DFT results

r2SCAN meta-GGA run on zabuyelite (Li2CO3) [C2/c], at 300 K finished: median speed of heat-carrying phonons = 4.0 km/s
r2SCAN+U run on Cs2U3(HPO3)4(PO4)2 [C2/m] finished: electron band mass = 19.00 m₀
r2SCAN+rVV10 with HSE06 band edges run on KCuO2(010)/BaSnO3(100), lattice match 2 finished: valence band offset (film relative to the substrate) = -0.346 eV, conduction band offset (film relative to the substrate) = 0.0124 eV
r2SCAN meta-GGA run on Er3NiSi3 [C2/m, #12] finished: Er 5d partial density of states at the Fermi level per eV per Er atom = 0.74, Ni 3d partial density of states at the Fermi level per eV per Ni atom = 0.54, Si 3p partial density of states at the Fermi level per eV per Si atom = 0.25
r2SCAN meta-GGA run on Y3Rh2PtZn3 [P-62m, #189] finished: G = 33.5 GPa, Young modulus = 91.3 GPa, lateral contraction ratio ν = 0.36, crystal density = 8.39 g/cm³, modulus of hydrostatic compression = 109 GPa, A_U = 0.57
SevenNet-l3i5 (machine-learned potential) run on kesterite copper zinc tin sulphide, [001] axis strained by +3%, remaining dimensions unchanged finished: lowest optical phonon frequency at Γ (imaginary shown as negative) = 70.40 cm⁻¹
r2SCAN meta-GGA run on La4GeSi3 [Pmm2] finished: density of states at the Fermi level = 0.48 per eV per atom
r2SCAN meta-GGA run on YCd3 [Cmcm, #63] finished: Drude plasma frequency = 4.7 eV, RMS Fermi speed = 0.67 ×10⁶ m/s, ω_log = 9.7 meV, root-mean-square phonon energy ħω_2 weighted by electron–phonon coupling = 12 meV, electron-phonon coupling constant λ times mean square phonon energy = 48 meV², phonon energy at which the cumulative electron-phonon coupling λ(ω) reaches half its total = 9.5 meV
r2SCAN+rVV10 run on Cs2Tl2CaCl6 [C2/m] finished: hull distance = 76 meV/atom, E_coh = 3.50 eV/atom, crystal density = 3.99 g/cm³, ΔH_f (incl. SOC) = -1.983 eV/atom
DFT-LDA run on Ti2CrN3 [I4/mmm], -0.75% biaxial strain in the (001) plane finished: magnetic moment = 0.29 μ_B/atom
DFT-LDA run on Y4NiS3 [R-3m] finished: G = 46 GPa, Young modulus = 120 GPa
r2SCAN+rVV10 run on C22H20N6O10Zn [P-1, #2] finished: effective mass of electrons at an angle of 12° to [1−10] = 1.2 m₀, effective mass of electrons at an angle of 4° to [110] = 2.7 m₀
r2SCAN meta-GGA run on Ba2LaPaO6 [P2_1/c, #14], temperature: 300 K finished: ω at 50% κ_ph accumulation = 40 cm⁻¹, ω at 90% κ_ph accumulation = 163 cm⁻¹
r2SCAN meta-GGA run on Zr3Pd3Zn2Al [Amm2] finished: ρλ along the worst axis = 40.1 ×10⁻¹⁶ Ω m²
r2SCAN with HSE06 band edges run on clinopyroxene zinc metasilicate, substitutional P on the Si site (P_Si) finished: number of unpaired spins in charge state +1 = 0.00, number of unpaired spins in charge state 0 = 1, number of unpaired spins in charge state -1 = 0.00
r2SCAN+rVV10 run on TaN(100)/single-layer BiOBr finished: interfacial separation d_int = 2.839 Å, WF of the contact = 3.054 eV, change in vacuum level upon adsorption of the 2D material = 1.040 eV
r2SCAN+rVV10 run on C13H20ClN3O2 [P-1, #2] finished: minimum H–N interatomic distance = 1.01 Å, minimum C–H interatomic distance = 1.08 Å, minimum C–O interatomic distance = 1.23 Å, minimum C–N interatomic distance = 1.32 Å, nearest-neighbour spacing d(C–C) = 1.38 Å, minimum H–Cl interatomic distance = 2.12 Å
r2SCAN meta-GGA run on MgTi5Pd6 [Immm, #71] finished: ρλ along the worst axis = 24.7 ×10⁻¹⁶ Ω m²
G₀W₀@r2SCAN run on Si4B4O7N4H2 [Pm, #6], start: r²SCAN finished: smallest direct quasiparticle gap from G0W0 on top of r2SCAN = 7.48 eV, smallest vertical gap minus band gap by single-shot GW on r2SCAN orbitals = 0.21 eV
MACE-MPA-0 (machine-learned potential) run on TiAuNiAl [F-43m, #216] (remark: without LO-TO splitting) finished: highest phonon wavenumber at q = 0 (without LO–TO splitting) = 247 cm⁻¹
DFT (PBEsol) run on Ca2MgO3 [P-3m1] finished: hole effective mass m_h* harmonically averaged over directions = 0.879 m₀, Hill-averaged shear modulus G_H = 80.93 GPa, Hill-averaged Young's modulus = 199.9 GPa, C11 = 225.5 GPa, C12 = 79.51 GPa
r2SCAN meta-GGA run on miassite (Rh17S15), Si in an interstitial position (Si_i) finished: binding energy of a single interstitial Si atom = 1.65 eV, effective volume of one added silicon atom = 9.6 Å³, change in total cell magnetisation on addition of one silicon atom = 0.00 μ_B
DFT (PBEsol) run on ordered TlBr0.8I0.2 [C2/m, #12], ε_biax = +3% in the (001) plane finished: hole effective mass m_h* harmonically averaged over directions = 0.368 m₀, strain energy per atom = 4.603 meV/atom, average in-plane normal stress (+ tensile, − compressive) = 0.683 GPa
r2SCAN+D3(BJ) run on SnPt3Te8 [C2/m, #12] finished: average distance from the Te site to its 3 nearest neighbors = 2.767 Å